Simulation summary

1. RbSr3SbO6 (R-3c): DFT (r2SCAN) magnetic moment 0.00 μB per formula unit
2. ErZnAsO (P4/nmm): r²SCAN+rVV10 (remark: 4f moments left out) magnetic moment 0.00 μB per formula unit
3. TiCoNi (Imma): vdW-DF-cx magnetic moment 0.33 μB per formula unit
4. rubidium arsenide (P63/mmc): r²SCAN+rVV10 magnetic moment 0.00 μB per formula unit
5. LuYO3 (P63/mmc): DFT (r2SCAN) magnetic moment 0.00 μB per formula unit
6. EuGe2VO7 (C2): r²SCAN+U magnetic moment 8.00 μB per formula unit
7. LaFe2O6 (P-31m): DFT (r2SCAN) magnetic moment 1.00 μB per formula unit
8. RuCo5 (Cmmm): DFT (LDA) (remark: another spin order may be lower) magnetic moment 6.35 μB per formula unit
9. BSb3N (P2): DFT (r2SCAN) magnetic moment 0.00 μB per formula unit
10. HfTaSi (Fmmm): DFT (r2SCAN) magnetic moment 0.00 μB per formula unit
11. CaFeIrGe2 (I-4m2): hybrid DFT (HSE06) (remark: other calculations of this phase find no net moment) magnetic moment 2.13 μB per formula unit
12. RuFeCo4 (Pmmm): DFT (PBEsol) (remark: another spin order may be lower) magnetic moment 7.27 μB per formula unit
13. scheelite LuNbO4 (I41/a): DFT (r2SCAN) magnetic moment 0.00 μB per formula unit
14. LiYSiO4 (Pnma): hybrid DFT (HSE06) magnetic moment 0.00 μB per formula unit
15. dichromium carbide (Pbcn): DFT (r2SCAN) magnetic moment 0.00 μB per formula unit
16. cadmium sulphide (R3m): HSE06+D3 magnetic moment 0.00 μB per formula unit
17. Mo4AlSe8 (F-43m): DFT (PBEsol) magnetic moment 0.83 μB per formula unit
18. hafnium(IV) nitride (I4/mmm): DFT (r2SCAN) magnetic moment 0.00 μB per formula unit
19. EuCa6 (R-3): DFT (PBEsol) (remark: another spin order may be lower) magnetic moment 7.42 μB per formula unit
20. FeMoSi2 (P21): DFT (PBEsol) magnetic moment 0.28 μB per formula unit
21. Y2Mo3Ge4 (P21/c): DFT (r2SCAN) magnetic moment 0.00 μB per formula unit
22. LuHgIn (P63mc): DFT (PBEsol) magnetic moment 0.00 μB per formula unit
23. Sc2Nb2InC3 (P63/mmc): DFT (PBEsol) magnetic moment 0.00 μB per formula unit
24. Sm2ZnBi4 (P-4m2): r²SCAN+rVV10 (remark: 4f moments left out) magnetic moment 0.00 μB per formula unit